Formula & Symmetry & Functional & Result \\
\hline
ZrSe2 & P21/c & GGA-PBEsol & conventional cell volume 272.3 Å³; number of formula units Z 4 \\
HfZrMoTe6 & P3m1 & rev-vdW-DF2 & conventional cell volume (9 atoms) 249.5 Å³; volume per atom 27.72 Å³ \\